Calculated properties

monoclinic CoAgAsO4 in #14 was studied in r2SCAN, where its total spin moment per formula unit equals 0.00 μB.
PaOs3 in Pm-3m was studied in PBE, where its total spin moment per formula unit equals 0.00 μB.
rhombohedral yttrium scandium indium telluride Y7ScIn8Te16 in #166 was studied in HSEsol, where its total spin moment per formula unit equals 0.00 μB.
Within r2SCAN, tetragonal gadolinium protactinium arsenide GdPaAs2 in #123 is found to have a total spin moment per formula unit of 0.00 μB.
Within r2SCAN, Ta2V3Fe in R-3m is found to have a total spin moment per formula unit of 0.00 μB.
Within r2SCAN, tetragonal intermetallic CuAu6Zn2 in #136 is found to have a total spin moment per formula unit of 0.00 μB.
Within HISS, tetragonal intermetallic VPd6In in #123 (remark: other calculations of this phase find no net moment) is found to have a total spin moment per formula unit of 2.53 μB.
Within r2SCAN, MnCo2CuInSi in P4mm is found to have a total spin moment per formula unit of 0.00 μB.
Within WC, trigonal potassium lanthanum iron chloride KLaFeCl6 in #149 (remark: another spin order may be lower) is found to have a total spin moment per formula unit of 4.00 μB.
Within r²SCAN+U, Y3MoO6 in R-3 is found to have a total spin moment per formula unit of 0.00 μB.
Within r2SCAN, rhombohedral sodium erbium selenide NaErSe2 in #166 (remark: other calculations of this phase find no net moment) is found to have a total spin moment per formula unit of 3.0 μB.
monoclinic thallium lutetium tantalum oxide TlLuTa2O8 in #5 was studied in r2SCAN, where its total spin moment per formula unit equals 0.00 μB.
trigonal titanium tungsten nitride Ti3W7N12 in #162 was studied in r2SCAN (remark: the magnetic order is undecided), where its total spin moment per formula unit equals 0.81 μB.
rhombohedral bismuth copper oxide BiCu31O48 in #146 was studied in r²SCAN+U (remark: the magnetic order is undecided), where its total spin moment per formula unit equals 0.00 μB.
tetragonal intermetallic HfRu2Ir2Ga3 in #122 was studied in r²SCAN+rVV10, where its total spin moment per formula unit equals 0.00 μB.
hexagonal strontium manganese hydride SrMn2H6 in #191 was studied in r2SCAN, where its total spin moment per formula unit equals 0.00 μB.